Formula  Space group  Case  Theory  Result  measured
beta-GaS  P63/mmc  -  r2SCANh, Reuss's bound, as under hydrostatic pressure  compression modulus 14 GPa  bulk modulus 37 GPa
ErGeRu  Pnma, no. 62  -  DFT-r2SCAN  elastic modulus c44 56.2 GPa; elastic modulus c55 46.0 GPa; elastic modulus c66 67.7 GPa  -
Fe2HLi3O14P4  P-1, no. 2  -  r2SCAN+U shifted to the HSE06 gap  refractive index at 589 nm in a direction 30° from the b axis 1.61; refractive index n for 589 nm light polarised at 24° to the c axis 1.62; refractive index at 589 nm in a direction 60° from the b axis 1.66  -
Ba2NiF6  -  (0001) film, about 9 Å thick (on the ordered crystal's own axes), with Ca for the outermost Ba  DFT-r2SCAN  ionization potential (IP) 5.9 eV  -
Sc2Se2Te  Immm, no. 71  -  DFT-PBEsol  E_f -1.5 eV atom⁻¹  -
MgGeO3  P21/m  -1.5% uniaxial strain along [010]  r2SCAN+D3(BJ)  average electron effective mass 0.39 m0  -
CsKP2Yb2  P4mm, no. 99  -  r2SCAN+rVV10  hydrostatic pressure coefficient of the energy gap -28.2 meV/GPa; calculated band gap volume deformation potential 0.73 eV; calculated direct band gap deformation potential ∂Eg,dir/∂ln V 0.72 eV; bulk modulus of elasticity 25.8 GPa  -
CdCl2 on Mo0.5W0.5Te2  -  -  HSE06 with r2SCAN's spin-orbit shift  calculated Eg(Mo0.5W0.5Te2) 1.29 eV; calculated Eg(CdCl2) 5.39 eV  -
Al2Au4Ti3  P-3m1, no. 164  -  DFT-r2SCAN  optical reflectivity R at 450 nm 48 %; optical reflectivity R at 550 nm 50 %; optical reflectivity R at 633 nm 53 %; optical reflectivity R at 650 nm 54 %  -
ordered Hg0.5Cd0.5Te  P-4m2, no. 115  (100) slab, HgTe termination above CdTe, from the bulk band edges  r2SCAN+rVV10  surface electron affinity χ 5.0 eV  -
Mg2(BO3)F  Pnma  Cl on O's site, site 4c at 0.03 0.25 0.86  r2SCAN with HSE06 band edges  0–0 transition energy for hole capture starting from charge state -1 4.53 eV; Franck-Condon shift dFC for capture of a hole by a center of charge -1 2.24 eV; mean phonon energy ħω for hole capture at q = -1 99 meV; lower limit on the Huang–Rhys factor for hole capture by a center of charge -1 22.7; classical NMP hole-capture barrier (initial charge state -1) 0.58 eV; peak emission energy Eem for hole capture at charge -1 (if radiative) 2.28 eV  -
AgAu3Y2Zn4  P-4m2, no. 115  -  DFT-r2SCAN  N_4d(EF) of Y in states/(eV·Y atom) 1.03; N_4d(EF) of Ag in states/(eV·Ag atom) 0.057; N_5d(EF) of Au in states/(eV·Au atom) 0.077; N_3d(EF) of Zn in states/(eV·Zn atom) 0.008  -